Task: estimate the GGA-PBEsol result for LiRhZn2 [Fm-3m].
Answer: unit-cell volume (16 atoms) 209.5 Å³

Task: estimate the r²SCAN result for GaSnF4 [C2/m].
Answer: unit cell volume (24 atoms) 382.3 Å³

Task: estimate the rev-vdW-DF2 result for hexagonal Ti2Ga [P63/mmc, No. 194].
Answer: conventional cell volume (6 atoms) 95.10 Å³ and volume per atom 15.85 Å³

Task: estimate the r²SCAN+rVV10 result for orthorhombic Ni2Mn2Th5N9 [Immm, No. 71].
Answer: unit-cell volume (36 atoms) 477.4 Å³

Task: estimate the GGA-PBEsol result for monoclinic Cd2Sn2HgTe5 [Cm, No. 8].
Answer: unit cell volume 567.8 Å³, number of atoms in the cell 20 and volume per atom 28.39 Å³

Q: What does PET-OMat-S (machine-learned potential) give for MgMn3SeTe3 [C2]?
A: The unit cell volume (Z = 2) is 498.2 Å³ and the volume per atom is 31.14 Å³.

Task: estimate the r²SCAN result for hexagonal Li2CuAs [P63/mmc, No. 194].
Answer: volume of the conventional unit cell 118.4 Å³, number of atoms in the cell 8 and volume per atom 14.80 Å³

Q: What does r²SCAN+D3(BJ) give for orthorhombic Hf2SSe3 [Pmn21, No. 31]?
A: The unit cell volume is 298.6 Å³ and the number of formula units Z is 2.

Q: What does rev-vdW-DF2 give for orthorhombic CaPb3Mo2O10 [Pmm2, No. 25]?
A: The unit cell volume (Z = 1) is 290.2 Å³ and the volume per atom is 18.14 Å³.

Q: What does r²SCAN+U give for VO2(M1) [P21/c]?
A: The conventional cell volume is 118.2 Å³ and the number of formula units Z is 4.

Q: What does PW91 give for tetragonal Li3Pd [I4/mmm, No. 139]?
A: The unit cell volume is 119.0 Å³ and the number of atoms in the cell is 8.

Task: estimate the r²SCAN+U result for triclinic SrFe2Si2O8 [P1, No. 1].
Answer: unit-cell volume (Z = 1) 176.4 Å³

Q: What does r²SCAN give for cubic Pb2NbIrO6 [Fm-3m, No. 225]?
A: The unit-cell volume is 518.0 Å³ and the number of formula units Z is 4.

Task: estimate the PET-OMat-S (machine-learned potential) result for tetragonal MnWAl2 [P4/mmm, No. 123].
Answer: unit cell volume (Z = 1) 58.07 Å³

Task: estimate the MS-B86bl result for cubic HfNbCr4 [F-43m, No. 216].
Answer: unit-cell volume (Z = 4) 335.9 Å³ and volume per atom 13.99 Å³

Task: estimate the r²SCAN+D3(BJ)-ATM result for rhombohedral KF2 [R-3m, No. 166].
Answer: unit cell volume (hexagonal axes) 372.1 Å³ and number of atoms in the cell 18

Q: What does r²SCAN give for orthorhombic Cs4CdHgBr2 [Amm2, No. 38]?
A: The unit-cell volume is 828.5 Å³, the number of formula units Z is 2 and the volume per atom is 51.78 Å³.

Q: What does GGA-PBEsol give for orthorhombic V6Mo3MnCr2 [Cmmm, No. 65]?
A: The unit-cell volume (Z = 2) is 309.9 Å³.

Q: What does HSE06+D3 give for trigonal Pt2SnS6 [P-31m, No. 162]?
A: The unit cell volume is 175.7 Å³ and the number of atoms in the cell is 9.

Q: What does r²SCAN+rVV10 give for wurtzite-derived Zn2PN3?
A: The unit cell volume (Z = 4) is 248.9 Å³.

Task: estimate the PET-OMat-S+D3(BJ) (machine-learned potential) result for rhombohedral Sn3S5Se [R3, No. 146].
Answer: volume of the unit cell (hexagonal axes) 625.8 Å³ and number of formula units Z 3

Task: estimate the GGA-PBEsol result for Sc5Ni4Zn [P4/mmm].
Answer: conventional cell volume 157.7 Å³ and number of formula units Z 1

Q: What does r²SCAN+D4 give for orthorhombic BaZnOS [Pca21, No. 29]?
A: The conventional cell volume (16 atoms) is 332.6 Å³.

Q: What does PET-OMat-S (machine-learned potential) give for tetragonal CaCoFeGe2 [I-4m2, No. 119]?
A: The unit cell volume (Z = 2) is 166.1 Å³.